Calculated properties

When CaPd2Zn10 (Fmmm) is calculated with r2SCAN, the average Bader volume of Ca is 13.6 Å³, the average Bader volume of Pd is 18.4 Å³ and the average Bader volume of Zn is 15.4 Å³.

When Ni₆O₅(OH)₂ (R3̄m, no. 166) is calculated with r2SCAN+U+rVV10, the bulk modulus B0 is 141 GPa.

When Y₃Pd₄Sn₄ (Immm, no. 71) is calculated with r2SCAN, the density of states at the Fermi level is 0.43 per eV per atom.

We ran r2SCAN on perovskite ScVO₃ (+0.5% uniaxial strain along [010]) and found that its calculated electronic band gap is 0.34 eV.